DFT results

formula	symmetry	method	result
C₃H₁₁IN₂	P2₁/c, #14	r2SCAN+rVV10	hole mass (along a) 1.4 m_e; hole mass (normal to the ab plane) 43 m_e
SrC₂O₄·H₂O	P1̄, #2	r2SCAN	hole mass (at 12° from [111]) 4.0 m_e; hole mass (at 10° from [1−10]) 6.2 m_e; hole mass (at 17° from [11−1]) 14 m_e
C₂H₄N₂O₂	P2₁/c, #14	r2SCAN+rVV10	hole mass (at 2° from c) 2.0 m_e; hole mass (along b) 7.6 m_e; hole mass (at 2° from the normal to the bc plane) 14 m_e
Cu₂InAlSe₃S	P1, #1	r2SCAN	hole mass (at 34° from the normal to the ac plane) 0.56 m_e; hole mass (at 37° from a) 1.3 m_e; hole mass (at 13° from c) 2.6 m_e
BaCaSe₂	R3m, #160	r2SCAN+rVV10	hole mass (in the ab plane) 1.1 m_e; hole mass (along c) 0.24 m_e
K₃Bi₂ScTe₆	C2/m, #12	r2SCAN+rVV10	hole mass (along b) 0.49 m_e; hole mass (along a) 0.51 m_e; hole mass (normal to the ab plane) 14 m_e
K2AgInF6	R-3	r2SCAN	hole mass (in the ab plane) 3.8 m_e; hole mass (along c) 4.1 m_e
KBa₂Nb₃O₁₀	P4/mmm, #123	r2SCAN	hole mass (in the ab plane) 1.5 m_e
K₂Cr₂HAsO₁₀	P3₂21, #154	r2SCAN	hole mass (in the ab plane) 14 m_e
K₂BaCr₂O₈	R3̄m, #166	r2SCAN	hole mass (in the ab plane) 2.4 m_e
K₂MgSiSe₄	I4̄2m, #121	r2SCAN+rVV10	hole mass (in the ab plane) 1.1 m_e; hole mass (along c) 2.3 m_e
(CS₂)(S₁₂)	R3̄m, #166	r2SCAN+rVV10	hole mass (in the ab plane) 2.8 m_e; hole mass (along c) 3.6 m_e
Tl₂PuS₃	P2₁/m, #11	r2SCAN+rVV10	hole mass (along b) 0.92 m_e; hole mass (at 10° from [10−1]) 1.3 m_e; hole mass (at 25° from the normal to the bc plane) 3.4 m_e
C₆H₁₂N₂O₈	P2₁/c, #14	r2SCAN+rVV10	hole mass (at 24° from a) 27 m_e; hole mass (along b) 48 m_e
claudetite (As2O3)	P21/c	r2SCAN+rVV10	hole mass (at 6° from a) 2.0 m_e; hole mass (along b) 4.1 m_e; hole mass (at 6° from the normal to the ab plane) 4.3 m_e
Cs₅AgAs₂	R3̄m, #166	r2SCAN+rVV10	hole mass (in the ab plane) 1.1 m_e; hole mass (along c) 0.85 m_e
Ba₃Sr₄Sn₄	Immm, #71	r2SCAN	hole mass (along c) 0.73 m_e; hole mass (along a) 1.6 m_e; hole mass (along b) 3.0 m_e
RbGaCl4	Pnma	r2SCAN+rVV10	hole mass (along b) 2.0 m_e; hole mass (along c) 30 m_e; hole mass (along a) 42 m_e
CeIBr₃	C2/m, #12	r2SCAN+rVV10	hole mass (along b) 5.4 m_e; hole mass (at 6° from [101]) 5.5 m_e; hole mass (at 17° from [10−1]) 7.5 m_e
FeHf₂F₁₁	Ibam, #72	r2SCAN+U	hole mass (along b) 7.6 m_e; hole mass (along a) 11 m_e; hole mass (along c) 25 m_e
K₂CeO₃	C2/m, #12	r2SCAN	hole mass (at 2° from a) 4.8 m_e; hole mass (along b) 6.8 m_e; hole mass (at 2° from the normal to the ab plane) 16 m_e
CsLiNpS₃	Cmcm, #63	r2SCAN+rVV10	hole mass (along a) 2.0 m_e; hole mass (along c) 2.8 m_e; hole mass (along b) 45 m_e
AgBi₂RhO₆	R3, #146	r2SCAN	hole mass (in the ab plane) 1.4 m_e; hole mass (along c) 3.2 m_e
Sr₂AlGeAs	P2₁/m, #11	r2SCAN+rVV10	hole mass (along b) 0.10 m_e; hole mass (at 7° from the normal to the ab plane) 0.77 m_e; hole mass (at 7° from a) 1.6 m_e